Calculated properties

At the r2SCAN+rVV10 level, rhombohedral La8Sb3AsTe4 [R-3m] shows a resistivity–mean free path product along the worst axis of 27.8 ×10⁻¹⁶ Ω m².